First-principles data

- Pd$_6$Ag$_5$Sn [P2/m], neutral missing palladium atom ($\mathrm{V_{Pd}}$) (next to 6 Ag, 4 Pd and 2 Sn), relative to the pure elements, supercell of 24 atoms: r²SCAN formation energy E$_f$ 1.1 eV
- ScTa(PO4)2(SO4) [Cc]: r²SCAN electron mass parallel to the c-axis 2.4 mₑ, electron effective mass along b 4.7 mₑ
- anhydrite-type NaClO$_4$, conduction electrons: r2SCAN with spin–orbit coupling S (300 K, doping 1e+18 cm⁻³) -430 μV K⁻¹, S (300 K, doping 1e+19 cm⁻³) -237 μV K⁻¹, S (300 K, doping 1e+20 cm⁻³) -82 μV K⁻¹
- RbAlCrF$_6$ [Imma]: r2SCAN+U energy above hull (E$_{hull}$) 10 meV atom⁻¹, crystallographic density D$_x$ 3.60 g/cm³